DFT results

At the PBEsol+DMFT level, LaTiP2 (space group R-3m) (at the lattice parameters of LaScP2) shows a Sommerfeld constant of 8.436 mJ/(mol K²).
According to PBEsol+DMFT, YRhPtPd (space group Pmmm) has a Sommerfeld constant of 13.160 mJ/(mol K²).
At the PBEsol+DMFT level, Sc2Ni3Cu3 (space group R32) shows a Sommerfeld constant of 14.616 mJ/(mol K²).
At the PBEsol+DMFT level, HfTaNi2Ge4 (space group P4mm) shows a Sommerfeld constant of 21.264 mJ/(mol K²).
At the PBEsol+DMFT level, VWTi2Si4 (space group Pmm2) shows a Sommerfeld constant of 13.200 mJ/(mol K²).
At the PBEsol+DMFT level, VAg (space group P4/nmm) (under 16 GPa pressure) shows a Sommerfeld constant of 6.812 mJ/(mol K²).
At the PBEsol+DMFT level, Ta5Rh (space group Cmmm) shows a Sommerfeld constant of 10.878 mJ/(mol K²).
At the PBEsol+DMFT level, VSi (space group P213) shows a Sommerfeld constant of 2.756 mJ/(mol K²).
At the PBEsol+DMFT level, Co2RuSi2 (space group I4/mmm) (under biaxial strain of -1% in the (001) plane) shows a Sommerfeld constant of 20.535 mJ/(mol K²).
According to PBEsol+DMFT, Hf5MoFe4 (space group P4/mmm) has a Sommerfeld constant of 15.63 mJ/(mol K²).
At the PBEsol+DMFT level, bcc vanadium (V) shows a Sommerfeld constant of 5.601 mJ/(mol K²). In the lab, it shows a Sommerfeld coefficient of 9.8 mJ/(mol K²) (bcc).
According to PBEsol+DMFT, Ru2RhNi2Ga5 (space group R-3m) (ε = +1% along [0001], all other strain components zero) has a Sommerfeld constant of 10.25 mJ/(mol K²).
According to PBEsol+DMFT, Ti5VPb2O (space group Cm) has a Sommerfeld constant of 33.885 mJ/(mol K²).
At the PBEsol+DMFT level, RhCu2 (space group Fd-3m) shows a Sommerfeld constant of 18.708 mJ/(mol K²).
At the PBEsol+DMFT level, Ti2FeCo2 (space group Immm) (ε_[001] = +2%, uniaxial) shows a Sommerfeld constant of 38.635 mJ/(mol K²).
At the PBEsol+DMFT level, ErZrCo2 (space group P4/mmm) shows a Sommerfeld constant of 14.292 mJ/(mol K²).
At the PBEsol+DMFT level, full-Heusler HfNi2Sn shows a Sommerfeld constant of 5.056 mJ/(mol K²). In experiments on it, the Sommerfeld coefficient is 6.36 mJ/(mol K²) (Heusler).
At the PBEsol+DMFT level, Cr2FeIr9 (space group P-3m1) shows a Sommerfeld constant of 58.87 mJ/(mol K²).
According to PBEsol+DMFT, CaRhFeAs2 (space group F222) has a Sommerfeld constant of 13.095 mJ/(mol K²).
At the PBEsol+DMFT level, B2 ZrRu (space group Pm-3m) shows a Sommerfeld constant of 1.318 mJ/(mol K²).
According to PBEsol+DMFT, Sc3RuIr2Al3 (space group P-62m) (ε_[0001] = -3.6%, uniaxial) has a Sommerfeld constant of 20.304 mJ/(mol K²).
At the PBEsol+DMFT level, cobalt digermanide (CoGe2) (space group Fm-3m) shows a Sommerfeld constant of 3.354 mJ/(mol K²).
At the PBEsol+DMFT level, VFeSb (space group P63/mmc) (ε_[1-100] = +1.5%, uniaxial) shows a Sommerfeld constant of 18.393 mJ/(mol K²).
At the PBEsol+DMFT level, Nb2Ru (space group I4/mmm) shows a Sommerfeld constant of 8.043 mJ/(mol K²).